{"compound": "UNi4Zn intermetallic", "space_group": "#216", "system": "+1.6% isotropic strain within the (001) plane", "method": "SevenNet-l3i5 (machine-learned potential)", "average volume per atom [Å^3/atom]": 13.6}
{"compound": "GdCuAl3 intermetallic", "space_group": "#107", "method": "r2SCAN", "Gd 5d partial density of states at the Fermi level per eV per Gd atom": 0.45, "Gd 4f partial density of states at the Fermi level per eV per Gd atom": 0.028, "Cu 3d partial density of states at the Fermi level per eV per Cu atom": 0.052, "Al 3p partial density of states at the Fermi level per eV per Al atom": 0.17}
{"compound": "zirconium titanium nitride Zr2TiN4", "space_group": "#11", "method": "r2SCAN", "ΔEf [eV/atom]": -1.73}
{"compound": "Sn5Te6", "space_group": "R-3m", "method": "r2SCAN+rVV10", "DOS(EF) [per eV per atom]": 0.42}
{"compound": "Cu6TaNbSe8", "space_group": "F-43m", "system": "Nb on Ta's site, in the growth that favours it most", "method": "r2SCAN with HSE06 band edges", "defect formation energy at mid-gap [eV]": 0.07}
{"compound": "defect chalcopyrite HgIn2Te4", "system": "calculated at 300 K", "method": "r2SCAN+rVV10", "lattice thermal conductivity along the a axis within a single 100 nm grain [W/mK]": 0.97, "intragrain lattice thermal conductivity along b for a grain size of 100 nm [W/mK]": 0.97, "lattice contribution to the thermal conductivity along c within one grain of size 100 nm [W/mK]": 0.85}
{"compound": "LiCeIrH6", "space_group": "F-43m", "method": "r2SCAN", "ΔEf [eV/atom]": -0.55}
{"compound": "TiWCu intermetallic", "space_group": "#129", "system": "(1 1 0) face", "method": "r2SCAN", "specific surface energy [J/m^2]": 2.47}
{"compound": "ScZn2Al", "space_group": "P4/mmm", "method": "r2SCAN", "worst-axis resistivity scaling figure of merit ρ0 × λ [×10⁻¹⁶ Ω m²]": 9.82}
{"compound": "Zr6AgBi intermetallic", "space_group": "#69", "method": "r2SCAN", "dNN(Zr–Ag) [Å]": 3.09, "dNN(Zr–Bi) [Å]": 3.09, "shortest Zr–Zr bond length [Å]": 3.09}
{"compound": "lutetium oxide Lu2O3", "space_group": "#167", "system": "p-type conduction", "method": "r2SCAN + spin-orbit coupling", "highest power factor normalised by the relaxation time at 300 K [×10¹⁰ W/(m K² s)]": 9.1, "highest power factor normalised by the relaxation time at 600 K [×10¹⁰ W/(m K² s)]": 17, "highest power factor normalised by the relaxation time at 900 K [×10¹⁰ W/(m K² s)]": 19}
{"compound": "KY(CN2)2", "space_group": "#60", "method": "r2SCAN", "convex hull distance ΔE_hull [meV per atom]": 0.0, "cohesive energy per atom [eV/atom]": 5.81, "ρ [g/cm³]": 2.67}
{"compound": "La2AuZn intermetallic", "space_group": "#51", "method": "r2SCAN", "average volume per atom [Å^3/atom]": 26.7}
{"compound": "SrGa2(SeO3)4", "space_group": "P-1", "method": "r2SCAN", "O 2p orbital occupancy per atom": 4.9, "occupied O 2p band centre relative to the VBM [eV]": -2.63}
{"compound": "Be4Si3S10", "space_group": "#21", "system": "bands: hse06, direction: fastest, kelvin: 300, field: 20, length: 50", "method": "ensemble Monte Carlo (on r2SCAN's valleys corrected by HSE06)", "electron mobility parallel to the electric field (Monte Carlo) [cm²/Vs]": 390}
{"compound": "Mg3RhGa2 intermetallic", "space_group": "#71", "method": "r2SCAN", "plasma frequency [eV]": 5.63, "rms electron group velocity at EF [×10⁵ m/s]": 7.02, "product of resistivity and mean free path [×10⁻¹⁶ Ω m²]": 12.0, "lowest Drude plasma frequency [eV]": 4.94, "ωp,max [eV]": 6.23, "resistivity–mean free path product along the best axis [×10⁻¹⁶ Ω m²]": 10.0}
{"compound": "ordered Sr0.5Ca1.5Au", "space_group": "#26", "method": "r2SCAN", "ε2 at 0.5 eV excluding the intraband (Drude) term": 61, "ε2 at 0.75 eV excluding the intraband (Drude) term": 34, "ε2 at 1 eV excluding the intraband (Drude) term": 26, "ε2 at 1.25 eV excluding the intraband (Drude) term": 24, "ε2 at 1.5 eV excluding the intraband (Drude) term": 21, "ε2 at 2 eV excluding the intraband (Drude) term": 11}
{"compound": "Sr2AgAu6Al", "space_group": "C2/m", "method": "r2SCAN", "reflectance at 450 nm [%]": 59, "reflectance at 550 nm [%]": 61, "reflectance at 633 nm [%]": 63, "reflectance at 650 nm [%]": 63}
{"compound": "Zr3Ir2CuZn2Al", "space_group": "Amm2", "method": "r2SCAN", "density of states at the Fermi level with spin-orbit coupling [per eV per atom]": 0.58, "E_coh with spin-orbit coupling [eV/atom]": 5.14}
{"compound": "LaZnGa2", "space_group": "R-3m", "system": "on the lattice of LaAuGa2", "method": "r2SCAN", "average nearest-neighbor distance [Å]": 2.767, "avg. NN distance at the Zn site (6 neighbors) [Å]": 2.636}
{"compound": "Fr2MoOCl5", "space_group": "#107", "method": "r2SCAN+U+rVV10", "convex hull distance ΔE_hull [meV per atom]": 0.0, "ρ [g/cm³]": 4.52, "DFT+SOC formation energy [eV/atom]": -1.792}
{"compound": "V3Al2 intermetallic", "space_group": "#15", "method": "r2SCAN", "ε2 at 0.5 eV excluding the intraband (Drude) term": 66, "ε2 at 0.75 eV excluding the intraband (Drude) term": 49, "ε2 at 1 eV excluding the intraband (Drude) term": 40, "ε2 at 1.25 eV excluding the intraband (Drude) term": 36, "ε2 at 1.5 eV excluding the intraband (Drude) term": 31, "ε2 at 2 eV excluding the intraband (Drude) term": 27}
{"compound": "Cu2PdSiS4", "space_group": "#121", "method": "r2SCAN", "plasma frequency [eV]": 1.88, "rms electron group velocity at EF [×10⁵ m/s]": 2.32, "product of resistivity and mean free path [×10⁻¹⁶ Ω m²]": 37.1, "lowest Drude plasma frequency [eV]": 1.50, "ωp,max [eV]": 2.04, "resistivity–mean free path product along the best axis [×10⁻¹⁶ Ω m²]": 32.4}
{"compound": "FeCoPtNi intermetallic", "space_group": "#160", "system": "(11-20) face, 3.9 Å slab", "method": "HSE06", "remark": "doubtful: the run may have ended in a false, metastable or unconverged electronic or spin state", "electronic density of states near the Fermi level (within about 0.2 eV) [states/eV per atom]": 0.250, "DOS spin polarization near EF [%]": 2.73, "max. atomic spin moment ms [μ_B]": 3.347}